First-principles data

Mg2Pd3Au4 in C2/m
functional: r2SCAN
avg. Bader vol. (Mg): 5.5 Å³
avg. Bader vol. (Pd): 17.9 Å³
avg. Bader vol. (Au): 20.6 Å³

Ni3Co in P63/mmc, no. 194
functional: r2SCAN
density ρ: 9.21 g/cm³
formation energy with respect to competing phases: 37 meV atom⁻¹
E_coh per atom: 4.65 eV per atom
density of states at the Fermi level: 1.29 per eV per atom

ZrCdSi2O7 in C2, no. 5, uniaxial strain ∥ [100]: -4.5%
functional: GW (G0W0 from HSE06)
computed min. direct gap: 6.576 eV

Nb2La3N6 in I4/mmm, no. 139
functional: r2SCAN, for its lowest face
surface energy: 1.08 J m-2
work function: 2.00 eV

SnRh5Y2Si2 in P4/mbm, no. 127
functional: r2SCAN
unscreened intraband plasma energy: 3.78 eV
smallest principal Drude plasma energy ħω_p: 2.52 eV
position of the lowest plasmon resonance: 17.87 eV
absorptance averaged over the solar spectrum in the opaque limit: 47 %
visible transmittance T_vis at a film thickness of 10 nm: 32 %
width of the energy range where the principal components of Re ε differ in sign: 0.00 eV

NpNa2I6 in R-3, no. 148
functional: HSE06
computed lowest direct bandgap: 2.37 eV

TiBi3Ag3Se8 in R-3m, no. 166
functional: r2SCAN shifted to the HSE06 gap+SOC
computed absorption onset relative to the band gap: 0.07 eV
direct absorption onset at α = 10 μm⁻¹: 1.06 eV
absorption coefficient at 589 nm from direct transitions: 50 per μm
η_max of an ideal 0.5 μm thick solar cell (direct transitions only): 24.6 %

Al6RhCo5 in Cmmm, no. 65
functional: r2SCAN
44 component of the elastic stiffness tensor in Voigt notation: 149 GPa
55 component of the elastic stiffness tensor in Voigt notation: 149 GPa
66 component of the elastic stiffness tensor in Voigt notation: 97.5 GPa

Co2Fe2ZrMg in Imm2, no. 44
functional: r2SCAN
heat of formation: -0.15 eV per atom

Zn3InAlS6 in R3
functional: PET-OMat-S (machine-learned potential)
C44: 23.06 GPa
Poisson's ratio (Voigt–Reuss–Hill average): 0.255
longitudinal sound velocity vl (polycrystalline): 4.590 km s⁻¹
S-wave velocity of the polycrystalline material: 2.631 km s⁻¹
Debye characteristic temperature from elastic data: 309.9 K

I4/mmm ZrH2(101) on Pm-3m LaAlO3(110)
functional: r2SCAN+rVV10
closest atomic contact across the interface: 1.87 angstrom
dipole potential step across the interface: 0.62 eV

AgIrCa4 in C2/c, no. 15
functional: r2SCAN
avg. Bader vol. (Ca): 18.8 Å³
avg. Bader vol. (Ir): 42.4 Å³
avg. Bader vol. (Ag): 56.1 Å³